Calculated properties

monoclinic GaAlO3 in C2/m
functional: AM05
volume of the conventional unit cell (20 atoms): 199.6 Å³

MoPb2 in P6222
functional: PBEsol
volume of the conventional unit cell: 193.8 Å³
number of atoms in the cell: 9

Ta<sub>2</sub>Re<sub>3</sub>W<sub>2</sub> in Cm
functional: PBEsol
volume of the conventional unit cell: 219.4 Å³
number of atoms in the cell: 14
volume per atom: 15.67 Å³

bismuth tantalate (BiTaO<sub>4</sub>) in I4<sub>1</sub>/a
functional: MACE-MPA-0+D3(BJ) (machine-learned potential)
volume of the conventional unit cell (24 atoms): 320.2 Å³

HfZrS<sub>3</sub>Te in P3m1
functional: rev-vdW-DF2
volume of the conventional unit cell (6 atoms): 143.9 Å³
volume per atom: 23.98 Å³

AlBP<sub>2</sub> in R3m
functional: optB88-vdW
volume of the conventional unit cell (hexagonal axes, 12 atoms): 198.8 Å³

TaIr in P4/mmm
functional: PET-OMat-S (machine-learned potential)
volume of the conventional unit cell (Z = 1): 32.27 Å³

SrTa<sub>4</sub>O<sub>11</sub> in P6<sub>3</sub>22
functional: r2SCAN
volume of the conventional unit cell (Z = 2): 419.8 Å³

RaLuCuSe<sub>3</sub> in Cmcm
functional: r2SCAN
volume of the conventional unit cell: 626.6 Å³
number of formula units Z: 4

purple plague (AuAl<sub>2</sub>) in Fm-3m
functional: AM05
volume of the conventional unit cell (Z = 4): 216.0 Å³
volume per atom: 18.00 Å³

SrPd in Pm-3m
functional: PBE
volume of the conventional unit cell: 52.22 Å³
number of atoms in the cell: 2
volume per atom: 26.11 Å³

Pt<sub>2</sub>BrCl<sub>5</sub>I<sub>2</sub> in Cm
functional: HSE06+D3(BJ)
remark: doubtful
volume of the conventional unit cell: 495.1 Å³
number of formula units Z: 2